Ba2WO4(O2) (P21/c)
functional: r2SCAN+rVV10
net moment: 0.00 μB/formula unit

NbEu₃O₆ (#14)
functional: r²SCAN
total spin moment per formula unit: 20.0 μB

GaNiPu (#189)
functional: r²SCAN
total spin moment: 0.00 μB/formula unit

In₂CoGeO₆ (#146)
functional: r2SCAN+U
net magnetic moment: 0.00 μB per formula unit

Co₇Na₄O₁₄ (#174)
functional: r2SCAN+U
total spin moment per formula unit: 0.00 μB

Pa₃CsAs₄ (#166)
functional: GGA-PBE
net moment per formula unit: 0.00 μB

PdCoPt4 (Pmmm)
functional: GGA-PBEsol
remark: another spin order may be lower
total spin moment per formula unit: 3.07 μB

MnAu (#221)
functional: r²SCAN
net moment per formula unit: 0.00 μB

GaCuCl₄ (#112)
functional: HSE06
total magnetic moment per formula unit: 0.00 μB

UCoGa (P-62m)
functional: GGA-PBE
magnetic moment: 1.3 μB/formula unit

Cr₄Si₃ (#23)
functional: r²SCAN
total magnetic moment per formula unit: 0.9 μB

Heusler Ni₂MgSb
functional: GGA-PBEsol
total spin moment: 0.00 μB/formula unit